Calculations on orthorhombic HfNb3Si4 (Pmmm) with GGA-PBE yield a conventional cell volume of 131.2 Å³ and a number of atoms in the cell of 8.